DFT results

1. Hf6SnBi2 in P-6: rMS-RPBEl (remark: doubtful: it includes the strain energy of another functional's geometry) ΔE relative to the P-62m ordered structure (50% unlike pairs) 28.57 meV per atom